r2SCAN gives AgNbS₂ (P6₃/mmc) an energy above hull of 0.0 meV/atom, a cohesive energy of 4.75 eV/atom, a states at Fermi level of 0.09 per eV per atom, an unenhanced Sommerfeld coefficient of 0.80 mJ/(mol K²) and a density of 5.75 g/cm³.